At the DFT-r2SCAN level, Hg4Pd (space group Im-3m) shows a formation energy of -0.1 eV/atom.
According to DFT-HSE06, Li at an interstitial site (Li_{i}) in a-Al40O60 (at.%) (average over sites) (remark: this method failed its lab check; a learned potential made the glass; the carrier often lies away from the defect) has a transition level above valence band (+1/0) of 5.32 eV and a transition level below conduction band (+1/0) of 0.14 eV.
At the DFT-r2SCAN level, AlIr2Mg2 (space group Immm) shows a nearest neighbours (Ir–Al) of 2.45 Å and a nearest neighbours (Mg–Ir) of 2.77 Å.
According to r2SCAN+rVV10 with HSE06 band edges, an In vacancy (V_{In}) in Ga2InTe3 (space group C2/m) (remark: further charges may be stable) has a unpaired electrons (charge 0) of 1, a unpaired electrons (charge -1) of 0.00 and a unpaired electrons (charge -3) of 0.00.
According to DFT-HSE06, Ge-site vanadium in Ca2Ge7O16 (space group P-4b2) (Wyckoff site 4g, x = 0.37, y = 0.87, z = 0) has an emission width at 300 K (electron capture at charge +1) of 0.73 eV.
At the HISS level, Ta substituting for Nb in NbSn5 (space group Pmma) (1 in 4) shows a density of states within about 0.4 eV of the Fermi level of 0.341 states/eV per atom.
At the r2SCAN+rVV10 level, a-(SiO2)0.718(Al2O3)0.192(B2O3)0.09 (remark: a learned potential made the glass) shows an electronic dielectric constant of 2.27 and a static dielectric constant of 4.77.
At the r2SCAN+rVV10 level, NaPaSe4Tl2 (space group P2/m) shows an electron mass (at 2° from [101]) of 2.4 m_e, an electron mass (along b) of 4.4 m_e and an electron mass (at 9° from [10−1]) of 20 m_e.
According to r2SCAN+rVV10 shifted to the HSE06 gap, F3OV (space group Cmc2_1) has a refractive index at long wavelengths of 1.89, an electronic permittivity of 3.57, a refractive index at 589 nm of 1.94, a birefringence at long wavelengths of 0.053, a birefringence at 589 nm of 0.061 and a Abbe number of 25.
According to DFT-r2SCAN, Al2MnNb6 (space group P-62m) has a resistivity times mean free path along worst axis of 32.4 ×10⁻¹⁶ Ω m² and a spin polarisation of current of 3 %.
At the DFT-r2SCAN level, SrNiAuP (space group P4/nmm) shows a colour CIELAB (L*) of 74, a colour CIELAB (a*) of 2, a colour CIELAB (b*) of 9 and a colour CIELAB (C*) of 9.
At the r2SCAN+rVV10 shifted to the HSE06 gap level, BiSeTe (space group C2/m) shows a calculated onset above band gap of 0.09 eV, an onset of direct absorption at 10 per μm of 0.81 eV, a direct absorption at 589 nm of 15 per μm and an efficiency of an ideal solar cell 0.5 μm thick by direct absorption of 21.0 %.
According to DFT-r2SCAN, InO6TaTi (space group P-31c) has a field gradient Vzz (O) of 4.67 ×10²¹ V/m², a field gradient's asymmetry (O) of 0.42, a quadrupole coupling size (O) of 2.89 MHz and a highest NQR line (O) of 0.840 MHz.
At the DFT-r2SCAN level, PtRu2Ti3 (space group P4/mmm) (remark: metallic, and in good metals electrons carry most of the heat) shows a bulk over shear modulus of 2.78, a longitudinal sound speed of 5.69 km/s, a transverse sound speed of 2.81 km/s, a mean sound speed of 3.15 km/s, a Debye temperature of 382 K and a minimum lattice thermal conductivity of 1.0 W/(m K).
According to DFT-r2SCAN, InSrZn (space group C2/m) has an electrons per atom (filled shells, Zn 3d) of 10, a band centre from the Fermi level (filled shells, Zn 3d) of -7.22 eV, an electrons per atom (filled shells, In 5s) of 1.5, a band centre from the Fermi level (filled shells, In 5s) of -5.36 eV, an electrons per atom (filled shells, In 5p) of 3.1 and a band centre from the Fermi level (filled shells, In 5p) of -1.82 eV.
At the r2SCAN+rVV10 with HSE06 band edges level, a Hf5Si3 (10-10) (P6_3/mcm) contact on GaN (11-20) (P6_3mc) (remark: this method failed a lab check: a barrier's change between two metals on one substrate) shows an electron barrier of 1.02 eV and a hole barrier of 2.18 eV.